NiTa2 (P4/nmm, no. 129) was studied in MACE-MPA-0 (machine-learned potential), where its ΔHf equals -0.19 eV atom⁻¹.